Ta2Pd3Pt2 [No. 12]
functional: r²SCAN
worst-axis ρ_0λ: 30.2 ×10⁻¹⁶ Ω m²

Mn2TiSb [No. 225]
functional: r²SCAN
Mn–Sb nearest-neighbor distance: 2.75 Å
Mn–Ti nearest-neighbor distance: 2.75 Å

Nb7Fe3B8 [No. 191]
functional: r²SCAN
imaginary part of the interband dielectric function at 3 eV: 18
imaginary part of the interband dielectric function at 5 eV: 12

SrCaBiCmO6 [P-1]
functional: r²SCAN
theoretical SOC-corrected band gap: 0.93 eV